{"compound": "TaNbIn", "space_group": "I4mm, no. 107", "method": "r2SCAN", "E_hull [meV/atom]": 85, "cohesive energy Ec [eV atom⁻¹]": 5.59, "total DOS at the Fermi energy [per eV per atom]": 0.65, "γ_band [mJ/(mol K²)]": 4.62, "density ρ [g/cm3]": 11.18, "formation energy per atom including spin-orbit coupling [eV atom⁻¹]": 0.003}
{"compound": "HfNiAs", "space_group": "Pnma, no. 62", "method": "r2SCAN", "E_hull [meV/atom]": 23, "cohesive energy Ec [eV atom⁻¹]": 5.47, "total DOS at the Fermi energy [per eV per atom]": 0.44, "γ_band [mJ/(mol K²)]": 3.12, "density ρ [g/cm3]": 11.56, "formation energy per atom including spin-orbit coupling [eV atom⁻¹]": -0.843}
{"compound": "Ti2CoPt2CuZn2", "space_group": "P-4m2", "method": "r2SCAN", "E_hull [meV/atom]": 0.0, "cohesive energy Ec [eV atom⁻¹]": 4.64, "total DOS at the Fermi energy [per eV per atom]": 0.49, "γ_band [mJ/(mol K²)]": 9.12, "density ρ [g/cm3]": 11.01, "formation energy per atom including spin-orbit coupling [eV atom⁻¹]": -0.593}
{"compound": "ordered Ba0.5Ca0.5Ga", "space_group": "Cmcm, no. 63", "method": "r2SCAN", "E_hull [meV/atom]": 31, "cohesive energy Ec [eV atom⁻¹]": 2.93, "total DOS at the Fermi energy [per eV per atom]": 0.28, "γ_band [mJ/(mol K²)]": 1.30, "density ρ [g/cm3]": 3.79}
{"compound": "UFeGeN", "space_group": "P4/nmm, no. 129", "method": "r2SCAN", "E_hull [meV/atom]": 14, "cohesive energy Ec [eV atom⁻¹]": 5.53, "total DOS at the Fermi energy [per eV per atom]": 0.80, "γ_band [mJ/(mol K²)]": 7.52, "density ρ [g/cm3]": 10.09, "formation energy per atom including spin-orbit coupling [eV atom⁻¹]": -0.869}
{"compound": "SrMg2In", "space_group": "P4/nmm, no. 129", "method": "r2SCAN", "E_hull [meV/atom]": 79, "cohesive energy Ec [eV atom⁻¹]": 2.15, "total DOS at the Fermi energy [per eV per atom]": 0.48, "γ_band [mJ/(mol K²)]": 4.52, "density ρ [g/cm3]": 3.47}
{"compound": "PrCuPb", "space_group": "P63/mmc", "method": "r2SCAN", "remark": "4f levels left out", "E_hull [meV/atom]": 46, "total DOS at the Fermi energy [per eV per atom]": 0.24, "γ_band [mJ/(mol K²)]": 1.68, "density ρ [g/cm3]": 9.15, "formation energy per atom including spin-orbit coupling [eV atom⁻¹]": -0.496}
{"compound": "Sc2VC2", "space_group": "C2/c, no. 15", "method": "r2SCAN", "E_hull [meV/atom]": 0.0, "cohesive energy Ec [eV atom⁻¹]": 6.24, "total DOS at the Fermi energy [per eV per atom]": 0.44, "γ_band [mJ/(mol K²)]": 5.25, "density ρ [g/cm3]": 4.03}
{"compound": "LiMg2Tl", "space_group": "Fm-3m, no. 225", "method": "r2SCAN", "E_hull [meV/atom]": 13, "cohesive energy Ec [eV atom⁻¹]": 1.92, "total DOS at the Fermi energy [per eV per atom]": 0.23, "γ_band [mJ/(mol K²)]": 2.16, "density ρ [g/cm3]": 5.24, "formation energy per atom including spin-orbit coupling [eV atom⁻¹]": -0.175}
{"compound": "Fe2Ni9Sn", "space_group": "P4/mmm, no. 123", "method": "r2SCAN", "E_hull [meV/atom]": 18, "cohesive energy Ec [eV atom⁻¹]": 4.65, "total DOS at the Fermi energy [per eV per atom]": 0.54, "γ_band [mJ/(mol K²)]": 15.2, "density ρ [g/cm3]": 9.17, "formation energy per atom including spin-orbit coupling [eV atom⁻¹]": -0.113}
{"compound": "LaYAsS", "space_group": "R3m, no. 160", "method": "r2SCAN+rVV10", "E_hull [meV/atom]": 27, "cohesive energy Ec [eV atom⁻¹]": 5.81, "total DOS at the Fermi energy [per eV per atom]": 0.33, "γ_band [mJ/(mol K²)]": 3.12, "density ρ [g/cm3]": 5.57}
{"compound": "La2IrSn", "space_group": "P21/m, no. 11", "method": "r2SCAN", "E_hull [meV/atom]": 49, "cohesive energy Ec [eV atom⁻¹]": 5.39, "total DOS at the Fermi energy [per eV per atom]": 0.74, "γ_band [mJ/(mol K²)]": 6.96, "density ρ [g/cm3]": 8.46, "formation energy per atom including spin-orbit coupling [eV atom⁻¹]": -0.819}
{"compound": "Hf3Se2", "space_group": "I4/mmm, no. 139", "method": "r2SCAN+rVV10", "E_hull [meV/atom]": 39, "cohesive energy Ec [eV atom⁻¹]": 6.18, "total DOS at the Fermi energy [per eV per atom]": 0.30, "γ_band [mJ/(mol K²)]": 3.55, "density ρ [g/cm3]": 10.91, "formation energy per atom including spin-orbit coupling [eV atom⁻¹]": -1.082}
{"compound": "Sc2Rh5AgB2", "space_group": "P4/mbm, no. 127", "method": "r2SCAN", "E_hull [meV/atom]": 35, "cohesive energy Ec [eV atom⁻¹]": 5.76, "total DOS at the Fermi energy [per eV per atom]": 0.48, "γ_band [mJ/(mol K²)]": 11.2, "density ρ [g/cm3]": 8.95}
{"compound": "Ba2Pt4SnSb3", "space_group": "P-4m2, no. 115", "method": "r2SCAN", "E_hull [meV/atom]": 11, "cohesive energy Ec [eV atom⁻¹]": 4.66, "total DOS at the Fermi energy [per eV per atom]": 0.47, "γ_band [mJ/(mol K²)]": 11.2, "density ρ [g/cm3]": 10.54, "formation energy per atom including spin-orbit coupling [eV atom⁻¹]": -0.856}
{"compound": "Sc8Rh", "space_group": "I4/mmm, no. 139", "method": "r2SCAN", "E_hull [meV/atom]": 120, "cohesive energy Ec [eV atom⁻¹]": 4.32, "total DOS at the Fermi energy [per eV per atom]": 1.01, "γ_band [mJ/(mol K²)]": 21.51, "density ρ [g/cm3]": 3.72}
{"compound": "LaTa6Sn6", "space_group": "P6/mmm", "method": "r2SCAN", "E_hull [meV/atom]": 0.0, "cohesive energy Ec [eV atom⁻¹]": 5.71, "total DOS at the Fermi energy [per eV per atom]": 0.20, "γ_band [mJ/(mol K²)]": 6.0, "density ρ [g/cm3]": 11.52, "formation energy per atom including spin-orbit coupling [eV atom⁻¹]": -0.242}
{"compound": "Mg14ZnGa", "space_group": "Amm2, no. 38", "method": "r2SCAN", "E_hull [meV/atom]": 39, "cohesive energy Ec [eV atom⁻¹]": 1.77, "total DOS at the Fermi energy [per eV per atom]": 0.35, "γ_band [mJ/(mol K²)]": 13.3, "density ρ [g/cm3]": 2.31}
{"compound": "Y3Mg3NiPt2", "space_group": "P-62m, no. 189", "method": "r2SCAN", "E_hull [meV/atom]": 13, "cohesive energy Ec [eV atom⁻¹]": 4.48, "total DOS at the Fermi energy [per eV per atom]": 0.85, "γ_band [mJ/(mol K²)]": 18.09, "density ρ [g/cm3]": 6.98, "formation energy per atom including spin-orbit coupling [eV atom⁻¹]": -0.752}
{"compound": "Sc2InSe", "space_group": "R-3m", "method": "r2SCAN", "E_hull [meV/atom]": 63, "cohesive energy Ec [eV atom⁻¹]": 4.38, "total DOS at the Fermi energy [per eV per atom]": 0.57, "γ_band [mJ/(mol K²)]": 5.40, "density ρ [g/cm3]": 5.26}
{"compound": "PdPt6Sn", "space_group": "P4/mmm", "method": "r2SCAN", "E_hull [meV/atom]": 35, "cohesive energy Ec [eV atom⁻¹]": 5.37, "total DOS at the Fermi energy [per eV per atom]": 1.03, "γ_band [mJ/(mol K²)]": 19.36, "density ρ [g/cm3]": 18.44, "formation energy per atom including spin-orbit coupling [eV atom⁻¹]": -0.170}
{"compound": "YRh4GaSn2", "space_group": "R-3m", "method": "r2SCAN", "E_hull [meV/atom]": 67, "cohesive energy Ec [eV atom⁻¹]": 5.08, "total DOS at the Fermi energy [per eV per atom]": 0.53, "γ_band [mJ/(mol K²)]": 10.00, "density ρ [g/cm3]": 9.82, "formation energy per atom including spin-orbit coupling [eV atom⁻¹]": -0.675}
{"compound": "HfPd6Pt5", "space_group": "Immm, no. 71", "method": "r2SCAN", "E_hull [meV/atom]": 38, "cohesive energy Ec [eV atom⁻¹]": 5.31, "total DOS at the Fermi energy [per eV per atom]": 1.10, "γ_band [mJ/(mol K²)]": 31.0, "density ρ [g/cm3]": 16.12, "formation energy per atom including spin-orbit coupling [eV atom⁻¹]": -0.362}
{"compound": "LaYbAl3O7", "space_group": "P21, no. 4", "method": "r2SCAN", "E_hull [meV/atom]": 22, "cohesive energy Ec [eV atom⁻¹]": 6.46, "total DOS at the Fermi energy [per eV per atom]": 0.16, "γ_band [mJ/(mol K²)]": 4.6, "density ρ [g/cm3]": 5.33, "formation energy per atom including spin-orbit coupling [eV atom⁻¹]": -3.401}